{"compound": "wurtzite CdSe", "method": "DFT-r2SCAN", "volume of the conventional unit cell (Z = 2) [Å³]": 115.5}
{"compound": "Ra2TeH2", "space_group": "I4/mmm", "method": "PET-MAD-S 1.6 (machine-learned potential)", "volume of the conventional unit cell [Å³]": 307.6, "number of atoms in the cell": 10}
{"compound": "LaRuGe", "space_group": "P4/nmm", "method": "r2SCAN+rVV10", "volume of the conventional unit cell (6 atoms) [Å³]": 131.0, "volume per atom [Å³]": 21.83}
{"compound": "cubic perovskite KNiF3", "method": "r2SCANh", "volume of the conventional unit cell [Å³]": 63.60, "number of atoms in the cell": 5}
{"compound": "BaAl4Te7", "space_group": "No. 31", "method": "DFT-r2SCAN", "volume of the conventional unit cell (Z = 2) [Å³]": 830.6}
{"compound": "YNiSb", "space_group": "F-43m", "method": "DFT-PBEsol", "volume of the conventional unit cell (12 atoms) [Å³]": 246.6}
{"compound": "PbZrO2Se", "space_group": "No. 123", "method": "DFT (LDA)", "volume of the conventional unit cell [Å³]": 91.09, "number of atoms in the cell": 5}
{"compound": "CrMn", "space_group": "No. 123", "method": "DFT-r2SCAN", "volume of the conventional unit cell [Å³]": 84.54, "number of formula units Z": 3}
{"compound": "BaLa3LuSi3O13", "space_group": "No. 4", "method": "DFT-r2SCAN", "volume of the conventional unit cell [Å³]": 583.0, "number of formula units Z": 2, "volume per atom [Å³]": 13.88}
{"compound": "MnTaSe2Te2", "space_group": "No. 187", "method": "rVV10", "remark": "not the ground state", "volume of the conventional unit cell [Å³]": 146.7, "number of atoms in the cell": 6}
{"compound": "BaOsAsO6", "space_group": "No. 149", "method": "BLYP", "remark": "not the ground state; doubtful", "volume of the conventional unit cell [Å³]": 144.6, "number of atoms in the cell": 9}
{"compound": "Sr2La2MgRu3O12", "space_group": "No. 1", "method": "DFT-r2SCAN", "volume of the conventional unit cell (Z = 1) [Å³]": 245.2, "volume per atom [Å³]": 12.26}
{"compound": "Hg2V2O7", "space_group": "C2/m", "method": "DFT-PBEsol", "volume of the conventional unit cell (Z = 2) [Å³]": 322.3}
{"compound": "LiVPt2", "space_group": "No. 123", "method": "DFT (LDA)", "volume of the conventional unit cell [Å³]": 52.14, "number of formula units Z": 1}
{"compound": "InAl3P3As", "space_group": "No. 156", "method": "DFT-r2SCAN", "volume of the conventional unit cell [Å³]": 178.9, "number of atoms in the cell": 8, "volume per atom [Å³]": 22.36}
{"compound": "Zr3CoCu2", "space_group": "No. 65", "method": "DFT-r2SCAN", "volume of the conventional unit cell (12 atoms) [Å³]": 205.1, "volume per atom [Å³]": 17.09}
{"compound": "TaWN2", "space_group": "No. 164", "method": "MACE-MPA-0 (machine-learned potential)", "volume of the conventional unit cell [Å³]": 41.75, "number of formula units Z": 1, "volume per atom [Å³]": 10.44}
{"compound": "Cu2Se", "space_group": "No. 224", "method": "LAK", "volume of the conventional unit cell (Z = 2) [Å³]": 147.2}
{"compound": "RhGa3", "space_group": "No. 136", "method": "AM05", "volume of the conventional unit cell [Å³]": 272.6, "number of formula units Z": 4}
{"compound": "Cs2LiGaCl6", "space_group": "No. 123", "method": "DFT-PBEsol", "volume of the conventional unit cell (10 atoms) [Å³]": 260.4, "volume per atom [Å³]": 26.04}
{"compound": "HgZn5S4Te2", "space_group": "No. 146", "method": "DFT-PBEsol", "volume of the conventional unit cell (hexagonal axes, Z = 3) [Å³]": 823.9}
{"compound": "rocksalt SnS", "space_group": "No. 225", "method": "revTPSS", "volume of the conventional unit cell (Z = 4) [Å³]": 194.2}
{"compound": "MoPAs", "space_group": "No. 8", "method": "DFT-PBEsol", "volume of the conventional unit cell (12 atoms) [Å³]": 185.5}
{"compound": "Na2SnTeO6", "space_group": "R-3", "method": "MACE-MPA-0 (machine-learned potential)", "volume of the conventional unit cell (hexagonal axes) [Å³]": 362.2, "number of formula units Z": 3, "volume per atom [Å³]": 12.07}
{"compound": "monoclinic Lu2O3", "method": "DFT-HSE06", "volume of the conventional unit cell [Å³]": 389.1, "number of atoms in the cell": 30}
{"compound": "ScRu2Ga", "space_group": "No. 225", "method": "DFT-PBE", "volume of the conventional unit cell (16 atoms) [Å³]": 242.1, "volume per atom [Å³]": 15.13}
{"compound": "ZrHfSiO6", "space_group": "No. 3", "method": "DFT-PBEsol", "volume of the conventional unit cell (Z = 1) [Å³]": 186.1}
{"compound": "SrThN2", "space_group": "R-3m", "method": "r2SCANh", "volume of the conventional unit cell (hexagonal axes) [Å³]": 218.6, "number of atoms in the cell": 12}
{"compound": "Ta2Sn2S6TeSe", "space_group": "No. 156", "method": "rVV10", "volume of the conventional unit cell [Å³]": 280.6, "number of formula units Z": 1}
{"compound": "Cs2AuRhF6", "space_group": "No. 225", "method": "DFT-PBEsol", "volume of the conventional unit cell [Å³]": 691.4, "number of formula units Z": 4}
{"compound": "La2Rh3Cu7", "space_group": "P2/m", "method": "DFT-r2SCAN", "volume of the conventional unit cell (12 atoms) [Å³]": 190.2}
{"compound": "Hf2Ti2CN2", "space_group": "No. 44", "method": "DFT-HSE06", "volume of the conventional unit cell (Z = 2) [Å³]": 172.2}